Computed values

Gd2S3-type Y2O3 (Pnma); DFT-r2SCAN; root-mean-square displacement of Y along one axis at 0 K 0.035 Å; root-mean-square displacement of O along one axis at 0 K 0.057 Å